Simulation summary

1. Si5Ge3Sn2 (space group Imm2): PET-MAD-S 1.6 (machine-learned potential) unit-cell volume 472.6 Å³, number of formula units Z 2
2. Cd4ZnO5 (space group I4): MACE-MPA-0 (machine-learned potential) unit-cell volume 258.7 Å³, number of formula units Z 2
3. TaAu2 (space group P6/mmm, hexagonal): r2SCAN meta-GGA unit-cell volume 51.33 Å³, number of formula units Z 1
4. BiCrWO6 (space group P42nm): r2SCAN+U unit-cell volume 222.3 Å³, number of formula units Z 2, volume per atom 12.35 Å³
5. Ba2AuCu (space group P4/mmm): DFT-LDA unit-cell volume (Z = 1) 113.4 Å³, volume per atom 28.34 Å³
6. B2 MgAu: DFT (PBE) unit-cell volume 35.68 Å³, number of formula units Z 1
7. Fe8N (space group I4/mmm): r2SCAN meta-GGA unit-cell volume (18 atoms) 202.0 Å³
8. TaW2Ti4Cu2 (space group C2/m, monoclinic): EAM (force field) (remark: doubtful: it relaxed to a cell whose proportions differ from the given one's by over 8%) unit-cell volume (18 atoms) 294.5 Å³, volume per atom 16.36 Å³
9. Ca6As2ICl2Br3 (space group Pmm2): DFT (PBEsol) unit-cell volume 401.5 Å³, number of formula units Z 1
10. CaCu2Ga5 (space group Immm, orthorhombic): r2SCAN meta-GGA unit-cell volume (16 atoms) 272.3 Å³
11. orthorhombic perovskite calcium titanate: LDA+U unit-cell volume (20 atoms) 216.2 Å³
12. Sc3CrO6 (space group R-3): revPBE unit-cell volume (hexagonal axes) 706.2 Å³, number of atoms in the cell 60